DFT results

- Al1 Ca2 O6 Ta1 (space group R-3), temperature: 300, grain: 20: DFT (r2SCAN) lattice thermal conductivity in its best direction at 300 K by the Boltzmann equation in r2SCAN 2.44 W/(m K), mean lattice thermal conductivity with one isotope of each element at 300 K by the Boltzmann equation in r2SCAN 2.41 W/(m K), share of the heat-carrying phonons' scattering that is by four-phonon collisions at 300 K by the Boltzmann equation in r2SCAN 23 %, free path beyond which half of the heat is carried at 300 K by the Boltzmann equation in r2SCAN 1.2 nm